Within DFT-HSE06, a silicon atom occupying an aluminum lattice site (Si(Al)) in rhombohedral perovskite LAO (remark: shallow levels aren't counted) is found to have an only stable charge of 1 e.
K on Sn's site next to K on Sn's site in alpha-SnO (P4/nmm) was studied in DFT-HSE06 (remark: shallow levels aren't counted), where its only stable charge equals -2 e.